First-principles data

We ran r2SCAN+rVV10 with HSE06 band edges on P4mm BaTiO3 (100) on top of Fd-3m Si (100) (remark: this method missed its lab check) and found that its hole barrier from BaTiO3 into Si is -2.00 eV and its electron barrier from Si into BaTiO3 is 0.17 eV. We ran r2SCAN+rVV10 with HSE06 band edges on F-43m AlSb (110) on top of I-42d AgInSe2 (110), lattice match 2 (remark: not checked against measurements) and found that its hole barrier from AlSb into AgInSe2 is 0.81 eV and its electron barrier from AgInSe2 into AlSb is 1.49 eV. When R3c BiAlO3 (11-20) on top of F-43m AlSb (110) is calculated with r2SCAN+rVV10 with HSE06 band edges, the hole barrier from BiAlO3 into AlSb is -2.95 eV. When R-3 ZnSnF6(01-12) on P3121 GeO2(10-10) is calculated with r2SCAN+rVV10 with HSE06 band edges, the hole barrier from ZnSnF6 into GeO2 is -0.86 eV and the electron barrier from GeO2 into ZnSnF6 is 0.03 eV. When Fdd2 Au2O3 (010) on top of F-43m ZnS (110) is calculated with r2SCAN+rVV10 with HSE06 band edges, the hole barrier from Au2O3 into ZnS is -0.50 eV and the electron barrier from ZnS into Au2O3 is -1.40 eV. We ran r2SCAN+rVV10 with HSE06 band edges on P-3m1 ZrSe2 (0001) on top of I41/a CaWO4 (112) and found that its hole barrier from ZrSe2 into CaWO4 is 2.55 eV and its electron barrier from CaWO4 into ZrSe2 is -2.19 eV. We ran r2SCAN+rVV10 with HSE06 band edges on Cmcm InBr (010) on top of P-4m2 AlInAs2 (100) [zincblende (110)] and found that its hole barrier from InBr into AlInAs2 is 0.24 eV and its electron barrier from AlInAs2 into InBr is 0.15 eV. When Fm-3m MgO (100) on top of I41/amd ScPO4 (110) is calculated with r2SCAN+rVV10 with HSE06 band edges, the hole barrier from MgO into ScPO4 is 1.73 eV and the electron barrier from ScPO4 into MgO is 1.72 eV. We ran r2SCAN+rVV10 with HSE06 band edges on I-42d CuAlTe2 (110) on top of Cmc21 Mg2PN3 (100) and found that its hole barrier from CuAlTe2 into Mg2PN3 is 0.84 eV and its electron barrier from Mg2PN3 into CuAlTe2 is -2.20 eV. When Pmn21 Ag3PS4(100) on F-43m GaN(110) is calculated with r2SCAN+rVV10 with HSE06 band edges, the hole barrier from Ag3PS4 into GaN is -0.0601 eV and the electron barrier from GaN into Ag3PS4 is -0.768 eV. We ran r2SCAN+rVV10 with HSE06 band edges on Fm-3m CaF2 (110) on top of C2/c Y2SiO5 (20-1) and found that its hole barrier from CaF2 into Y2SiO5 is -2.88 eV and its electron barrier from Y2SiO5 into CaF2 is 0.0516 eV. We ran r2SCAN+rVV10 with HSE06 band edges on R-3m CuInO2 (01-12) on top of P63mc InN (10-10) and found that its hole barrier from CuInO2 into InN is 0.328 eV and its electron barrier from InN into CuInO2 is 1.33 eV. We ran r2SCAN+rVV10 on P-4m2 Ga2AsP(112) [zincblende (110)] on P-4m2 InGaP2(100) [zincblende (110)], fit 4 (remark: not checked against measurements) and found that its hole barrier from Ga2AsP into InGaP2 is 0.12 eV and its electron barrier from InGaP2 into Ga2AsP is 0.13 eV. When F-43m CuBr (100) on top of F-43m BeTe (100), lattice match 2 is calculated with r2SCAN+rVV10 with HSE06 band edges (remark: not checked against measurements), the hole barrier from CuBr into BeTe is -0.14 eV and the electron barrier from BeTe into CuBr is -0.34 eV. We ran r2SCAN+rVV10 with HSE06 band edges on Cmc21 SrBi2Ta2O9 (100) on top of P4/nmm BiOCl (001) and found that its hole barrier from SrBi2Ta2O9 into BiOCl is 0.30 eV. We ran r2SCAN+rVV10 with HSE06 band edges on Fm-3m KCl (100) on top of Fm-3m PbSe (100), lattice match 2 and found that its hole barrier from KCl into PbSe is -2.89 eV and its electron barrier from PbSe into KCl is 3.40 eV. We ran r2SCAN+rVV10 with HSE06 band edges on R-3m NaRhO2 (0001) on top of Cmcm CaSO4 (001) and found that its hole barrier from NaRhO2 into CaSO4 is 5.89 eV and its electron barrier from CaSO4 into NaRhO2 is 0.916 eV. We ran r2SCAN+rVV10 with HSE06 band edges on P-43m Cu3TaS4 (110) on top of F-43m BeTe (110) and found that its hole barrier from Cu3TaS4 into BeTe is -0.71 eV and its electron barrier from BeTe into Cu3TaS4 is -0.25 eV. We ran r2SCAN+rVV10 with HSE06 band edges on Fm-3m TbN (100) on top of F-43m GaAs (100) (remark: 4f levels left out) and found that its hole barrier from TbN into GaAs is -1.03 eV and its electron barrier from GaAs into TbN is -1.61 eV. When R-3 ZnSnF6 (01-12) on top of P-3m1 CaMg2As2 (0001) is calculated with r2SCAN+rVV10 with HSE06 band edges, the hole barrier from ZnSnF6 into CaMg2As2 is -6.15 eV and the electron barrier from CaMg2As2 into ZnSnF6 is -1.67 eV. When P4/nmm PrSF (001) on top of Pm-3m SrTiO3 (110), lattice match 3 is calculated with r2SCAN+rVV10 with HSE06 band edges (remark: 4f levels left out), the hole barrier from PrSF into SrTiO3 is 0.946 eV and the electron barrier from SrTiO3 into PrSF is -0.313 eV. We ran r2SCAN+rVV10 with HSE06 band edges on P41212 TeO2(110) on Fm-3m CaF2(111) and found that its hole barrier from TeO2 into CaF2 is 2.75 eV and its electron barrier from CaF2 into TeO2 is -2.62 eV. We ran r2SCAN+rVV10 with HSE06 band edges on F-43m CdS(110) on I4/mmm KrF2(112) and found that its hole barrier from CdS into KrF2 is 2.65 eV and its electron barrier from KrF2 into CdS is 0.119 eV. When F-43m GaSb (110) on top of P63/mmc BaAgSb (10-10) is calculated with r2SCAN+rVV10 with HSE06 band edges, the hole barrier from GaSb into BaAgSb is -0.515 eV and the electron barrier from BaAgSb into GaSb is -0.255 eV. We ran r2SCAN+rVV10 with HSE06 band edges on R-3m KLaO2 (10-14) on top of F-43m ZnS (100) and found that its hole barrier from KLaO2 into ZnS is -0.968 eV and its electron barrier from ZnS into KLaO2 is 0.758 eV. We ran r2SCAN+rVV10 on I-42d CdSnP2(100) on F-43m ZnSe(100), fit 2 (remark: not checked against measurements) and found that its hole barrier from CdSnP2 into ZnSe is 0.05 eV and its electron barrier from ZnSe into CdSnP2 is -0.89 eV. When I-42d AgAlTe2 (101) on top of P212121 KAs (001) is calculated with r2SCAN+rVV10 with HSE06 band edges, the hole barrier from AgAlTe2 into KAs is -0.953 eV and the electron barrier from KAs into AgAlTe2 is -0.337 eV. We ran r2SCAN+rVV10 with HSE06 band edges on Pnma Bi2S3 (100) on top of P63mc PbI2 (0001) [4H polytype] and found that its hole barrier from Bi2S3 into PbI2 is 0.466 eV and its electron barrier from PbI2 into Bi2S3 is -0.107 eV. We ran r2SCAN+rVV10 with HSE06 band edges on P-3m1 SrMg2Bi2 (0001) on top of P63mc AlN (11-20), lattice match 2 and found that its hole barrier from SrMg2Bi2 into AlN is 2.89 eV and its electron barrier from AlN into SrMg2Bi2 is -2.19 eV. We ran r2SCAN+rVV10 with HSE06 band edges on Fm-3m RbI(100) on P4/mmm Ca3BN3(110) and found that its hole barrier from RbI into Ca3BN3 is -3.28 eV and its electron barrier from Ca3BN3 into RbI is 0.0321 eV. We ran r2SCAN+rVV10 with HSE06 band edges on Fm-3m LiI(100) on Pm-3m BaSnO3(100) and found that its hole barrier from LiI into BaSnO3 is 2.01 eV and its electron barrier from BaSnO3 into LiI is 4.39 eV. When Fm-3m LiCl (100) on top of R-3m BaSiF6 (10-10) is calculated with r2SCAN+rVV10 with HSE06 band edges, the hole barrier from LiCl into BaSiF6 is 2.41 eV and the electron barrier from BaSiF6 into LiCl is -0.00839 eV.